First-principles data

trigonal Ru3Ir2Co in P-3m1
functional: PET-OMat-S (machine-learned potential)
volume of the conventional unit cell: 81.90 Å³
number of formula units Z: 1
volume per atom: 13.65 Å³

monoclinic Ge2TiTe4 in C2/m
functional: GAM
unit cell volume: 454.1 Å³
number of formula units Z: 2
volume per atom: 32.44 Å³

cubic NaAu4Hg in F-43m
functional: DFT-r2SCAN
unit cell volume (24 atoms): 481.0 Å³

TaGa3 in I4/mmm
functional: vdW-DF-cx
unit cell volume: 124.3 Å³
number of atoms in the cell: 8

monoclinic Mn4CrB3O10 in Cm
functional: PBE+U
volume of the conventional unit cell: 379.8 Å³
number of formula units Z: 2

tetragonal Ca4SnTe5 in I4/mmm
functional: DFT-PBEsol
cell volume (20 atoms): 625.2 Å³

orthorhombic TaSi4C5 in Imm2
functional: MACE-MPA-0 (machine-learned potential)
unit cell volume: 226.1 Å³
number of formula units Z: 2
volume per atom: 11.30 Å³

BiSbSe2Te in R3m
functional: r2SCAN+rVV10
unit cell volume (hexagonal axes, 15 atoms): 449.0 Å³
volume per atom: 29.93 Å³

InGa4Sb5 in R3m
functional: SG4
unit cell volume (hexagonal axes): 887.7 Å³
number of formula units Z: 3

tetragonal MnFe2Ru in I4/mmm
functional: optPBE-vdW
unit cell volume: 91.30 Å³
number of formula units Z: 2

orthorhombic PtIrO4 in Cmmm
functional: DFT-PBEsol
unit cell volume (Z = 2): 128.3 Å³

α-magnesium
functional: r2SCAN+rVV10
volume of the conventional unit cell (2 atoms): 44.68 Å³

antiperovskite Mg3NAs in Pm-3m
functional: PBEsol0
unit-cell volume (Z = 1): 72.77 Å³
volume per atom: 14.55 Å³

orthorhombic antimony selenoiodide in Pnma
functional: DFT-HSE06
unit cell volume: 407.5 Å³
number of atoms in the cell: 12

B2 TiCo in Pm-3m
functional: DFT-PBE
conventional cell volume (Z = 1): 26.48 Å³

hexagonal TiNb5N6 in P-62m
functional: DFT-r2SCAN
unit cell volume: 125.6 Å³
number of atoms in the cell: 12

NbVMo3 in Cmcm
functional: DFT-PBEsol
cell volume (20 atoms): 303.7 Å³
volume per atom: 15.19 Å³

ferberite (iron tungstate)
functional: revTPSS
unit cell volume (Z = 2): 131.9 Å³
volume per atom: 10.99 Å³

monoclinic Rb2Bi4O11 in C2/m
functional: DFT-r2SCAN
cell volume V (68 atoms): 1243 Å³

trigonal EuMn2P2 in P-3m1
functional: DFT-PBEsol
volume of the conventional unit cell: 81.62 Å³
number of atoms in the cell: 5

CaGe2O5 in P-1
functional: DFT-PBEsol
cell volume (Z = 2): 182.0 Å³

HfNb3O8 in Immm
functional: DFT-PBE
cell volume V (Z = 2): 292.6 Å³

orthorhombic MgHfPt2SbAs in Fdd2
functional: DFT-r2SCAN
volume of the conventional unit cell: 967.1 Å³
number of formula units Z: 8
volume per atom: 20.15 Å³

hexagonal cesium sulfide in P6_3/mmc
functional: r2SCAN+rVV10
cell volume (Z = 2): 221.1 Å³

tetragonal SrCo4Ga8 in I4/mmm
functional: DFT-r2SCAN
unit-cell volume: 388.7 Å³
number of formula units Z: 2

hexagonal BaMgOPo in P6_3mc
functional: DFT-HSE06
unit cell volume (8 atoms): 227.8 Å³

monoclinic Y4Pb3Si5 in C2
functional: DFT-r2SCAN
unit-cell volume (Z = 2): 582.8 Å³
volume per atom: 24.29 Å³

NaCl-type indium phosphide
functional: PET-OMAD-S (machine-learned potential)
unit cell volume: 162.9 Å³
number of formula units Z: 4

tetragonal CaP2S4 in I4/m
functional: PET-MAD-S 1.6 (machine-learned potential)
unit cell volume: 327.0 Å³
number of atoms in the cell: 14

K3GaTe3 in P21/c
functional: r2SCAN+rVV10
unit-cell volume (28 atoms): 1032 Å³

trigonal titanium dioxide in P3_221
functional: MACE-MPA-0 (machine-learned potential)
unit cell volume: 177.5 Å³
number of atoms in the cell: 9
volume per atom: 19.72 Å³

tetragonal URhPdGaGe in P4/nmm
functional: DFT-r2SCAN
volume of the conventional unit cell: 181.7 Å³
number of formula units Z: 2